Computed values

CaNiO3 (space group P63mc), hole transport
functional: r²SCAN+U + spin-orbit coupling
absolute Seebeck coefficient S(T = 900 K) at doping level N = 1e+18 cm⁻³: 708 uV/K
absolute Seebeck coefficient S(T = 900 K) at doping level N = 1e+19 cm⁻³: 511 uV/K
absolute Seebeck coefficient S(T = 900 K) at doping level N = 1e+20 cm⁻³: 315 uV/K
absolute Seebeck coefficient S(T = 900 K) at doping level N = 1e+21 cm⁻³: 140 uV/K

SnSbAs (space group Imm2)
functional: r²SCAN+rVV10
unscreened plasma frequency: 6.53 eV
square root of the mean-square Fermi velocity: 11.8 ×10⁵ m/s
resistivity–mean free path product (ρλ): 14.7 ×10⁻¹⁶ Ω m²
minimum plasma frequency: 2.30 eV
maximum plasma frequency: 8.12 eV
best-axis ρλ: 9.96 ×10⁻¹⁶ Ω m²

Cs3NaTc2O8 (space group C2/m)
functional: HSE06 hybrid DFT
calculated E_gap: 1.83 eV

C14H8Ag2N8 (space group P-1)
functional: r²SCAN+rVV10
calculated E_gap: 1.92 eV

diamond-cubic germanium (space group Fd-3m), nitrogen–fluorine complex (N_{Ge}–F_{i})
functional: HSE06 hybrid DFT
total magnetization for charge state q = 0: 0 μB

bromine (space group Fmmm), at 2 GPa
functional: r²SCAN+D3(BJ)
length of lattice vector b: 6.542 Å
cell parameter along the c axis: 9.497 Å
calculated density: 4.439 g/cc
average nearest-neighbor distance: 2.338 Å
Br-site bond distance averaged over the first neighbor shell: 2.338 Å
measured: Br2 (solid, Cmce) at ambient pressure: density = 4.05 g/cm³

KTlO (space group C2/m), holes
functional: HSE06 + spin-orbit coupling
absolute Seebeck coefficient S(T = 600 K) at doping level N = 1e+18 cm⁻³: 697 uV/K
absolute Seebeck coefficient S(T = 600 K) at doping level N = 1e+19 cm⁻³: 499 uV/K
absolute Seebeck coefficient S(T = 600 K) at doping level N = 1e+20 cm⁻³: 303 uV/K
absolute Seebeck coefficient S(T = 600 K) at doping level N = 1e+21 cm⁻³: 125 uV/K

Y2Pt3AuAl2 (space group P3m1)
functional: GGA-PBEsol
lowest zone-center optical phonon frequency (negative if imaginary): 65.91 1/cm
phonon contribution to the basal-plane electrical resistivity at room temperature: 16.81 μΩ-cm
c-axis electron-phonon resistivity at room temperature: 36.83 μΩ-cm
EPC constant λ: 0.367
mean free path of electrons at room temperature: 7.293 nm

CaLaY2Ru (space group P4/mmm)
functional: r2SCAN meta-GGA
PDOS(E_F) of calcium 3d orbitals per eV per atom of Ca: 0.40
PDOS(E_F) of lanthanum 5d orbitals per eV per atom of La: 0.97
PDOS(E_F) of lanthanum 4f orbitals per eV per atom of La: 0.11
PDOS(E_F) of yttrium 4d orbitals per eV per atom of Y: 0.63
PDOS(E_F) of ruthenium 4d orbitals per eV per atom of Ru: 0.25

SrMg3TiN4 (space group I41/a), vanadium substitutional on magnesium, 16f (0.02, 0.41, 0.06)
functional: HSE06 hybrid DFT
charge-state transition level (+2/+3) referenced to the VBM: 1.38 eV
charge-state transition level (+2/+3) under the CBM: 2.21 eV
charge-state transition level (+1/+2) referenced to the VBM: 1.79 eV
charge-state transition level (+1/+2) under the CBM: 1.80 eV
charge-state transition level (0/+1) referenced to the VBM: 2.96 eV
charge-state transition level (0/+1) under the CBM: 0.63 eV

C15 ZrMo2, (100) surface, outermost layer Zr, subsurface 2 Mo
functional: r2SCAN meta-GGA
vacuum work function: 3.43 eV

B19 MoIr, under biaxial strain of +1% in the (001) plane
functional: MACE-MPA-0 (machine-learned potential)
lowest zone-center optical phonon frequency (negative if imaginary): 101.3 1/cm

YScCu2Ge2 (space group P3m1)
functional: SevenNet-l3i5 (machine-learned potential)
second-order elastic constant C44: 47.02 GPa
Poisson's ratio (Hill): 0.304
polycrystalline longitudinal elastic wave velocity v_l: 4.834 km/s
transverse elastic wave velocity in the polycrystal: 2.567 km/s
Debye characteristic temperature from elastic data: 326.8 K

Nb2V3Al (space group R-3m)
functional: GGA-PBEsol
net magnetic moment μ: 0.00 Bohr magnetons per atom

LaCo3Ge2 (space group P63/mmc)
functional: r2SCAN meta-GGA
average QTAIM charge of La: 1.45 e
average QTAIM charge of Co: -0.07 e
average QTAIM charge of Ge: -0.62 e

film of Ir on In2AsP (110)
functional: r²SCAN with HSE06 band edges
remark: this method failed a lab check: a barrier's change between two contacts on one III–V crystal; this method failed a lab check: a barrier's change between two nitrides or other such compounds on Si or Ge
Φ_Bn: -0.27 eV
Φ_Bp: 1.02 eV

Sn5SbSe7 (space group Cmcm), 119Sn Mössbauer resonance
functional: r²SCAN+rVV10
mean IS (vs. CaSnO3 or SnO2): 3.39 mm/s

LiBiI4 (space group P2/m)
functional: r²SCAN+D4
net magnetic moment μ: 0.00 Bohr magnetons per atom

Mg2Ir3P (space group R-3m)
functional: r2SCAN meta-GGA
incompressibility: 198 GPa

Ti5Zn3 (space group P4/mmm)
functional: r2SCAN meta-GGA
optical dielectric constant (real part, 633 nm): -1.4
optical dielectric constant (imaginary part, 633 nm): 27

Sr4AlTaO8 (space group Cmmm), (010) surface, outermost layer Sr2O2, subsurface AlTaO4
functional: r2SCAN meta-GGA
average surface stress (f_xx + f_yy)/2 (positive in tension): 1.7 N/m

Na5FeF8 (space group Cmmm)
functional: HSE06 hybrid DFT
calculated E_gap: 5.13 eV

ZrAgAu (space group I4mm)
functional: GGA-PBEsol
lowest zone-center optical phonon frequency (negative if imaginary): 115.2 1/cm

P4/mmm MnGa(001) on Fd-3m MgAl2O4(110), fit 2
functional: r²SCAN+rVV10
shortest film–substrate distance: 2.06 Å

AlW3O8 (space group P-1)
functional: r²SCAN+U
largest atomic magnetic moment: 0.77 μB
J_s: 0.00 T
FM stabilisation energy against the most favourable competing order: -74 meV per magnetic atom

C8H10 (space group P21/c), at 4 GPa
functional: HSE06+BSE
ground-state direct-exciton binding energy: 1.353 eV
index of refraction at 589 nm (excitons included): 1.923

C36H26Cl2N2O8 (space group P-1)
functional: r²SCAN+rVV10
electron effective mass: 12.00 m₀

Li6MnN4 (space group P-43m), double counting: fixed, bands: r2scan, kelvin: 600
functional: r²SCAN+DMFT at 600 K with a fixed double counting, paramagnetic
DMFT-calculated electronic gap of the paramagnet: 0.0 eV
maximum persistent local moment μ_loc (one Cartesian component, paramagnetic DMFT): 0.77 μB
largest single-axis instantaneous local moment from dynamical mean-field theory: 1.91 μB

Ti2Se (space group P4/nmm), in the Zr2Se lattice
functional: DFT-LDA
density of states N(E) averaged over approximately E_F ± 0.2 eV: 0.667 states/eV per atom

K3CrS3 (space group C2/m)
functional: r²SCAN+rVV10
number of electrons in occupied 3p states per K atom: 6.0
centre of gravity of the occupied K 3p states with respect to the top of the valence band: -14.29 eV
number of electrons in occupied 3d states per Cr atom: 4.8
centre of gravity of the occupied Cr 3d states with respect to the top of the valence band: -2.50 eV
number of electrons in occupied 3p states per S atom: 5.1
centre of gravity of the occupied S 3p states with respect to the top of the valence band: -2.72 eV

monoclinic gallium(III) selenide, arsenic substitutional on selenium (As_{Se}), 4a (0.16, 0.08, 0.38)
functional: r²SCAN with HSE06 band edges
remark: further charges may be stable
number of unpaired electrons (q = 0): 1
number of unpaired electrons (q = -1): 0.00

C10H11N3O (space group Cc)
functional: r²SCAN+rVV10
11 component of the elastic stiffness tensor in Voigt notation: 13.7 GPa
12 component of the elastic stiffness tensor in Voigt notation: 11.3 GPa
13 component of the elastic stiffness tensor in Voigt notation: 10.4 GPa
22 component of the elastic stiffness tensor in Voigt notation: 25.7 GPa
23 component of the elastic stiffness tensor in Voigt notation: 12.5 GPa
33 component of the elastic stiffness tensor in Voigt notation: 32.9 GPa